Within r²SCAN+rVV10, K3Ce2ZrSe6 (space group C2/m) is found to have a ΔEf of -1.85 eV per atom.
Mg₂NiGaO₆ (space group R3, no. 146) was studied in SCAN, where its density of states N(E) averaged over approximately EF ± 0.2 eV equals 0.510 states/eV per atom, its spin polarisation in the vicinity of the Fermi level equals -98.50 % and its maximum atom-resolved spin moment equals 0.200 μB.
Na₄HgP₂ (space group R3̄m, no. 166) was studied in r²SCAN+rVV10, where its average Bader volume per Na atom equals 11.0 Å^3, its average Bader volume per Hg atom equals 42.3 Å^3 and its average Bader volume per P atom equals 46.8 Å^3.
Within HSE06 + spin-orbit coupling, holes in Sr₅CaTe₆ (space group C2/m, no. 12) is found to have a Seebeck coefficient (1e+18 cm⁻³ doping, 300 K) of 454 uV/K, a Seebeck coefficient (1e+19 cm⁻³ doping, 300 K) of 261 uV/K, a Seebeck coefficient (1e+20 cm⁻³ doping, 300 K) of 102 uV/K and a Seebeck coefficient (1e+21 cm⁻³ doping, 300 K) of 26 uV/K.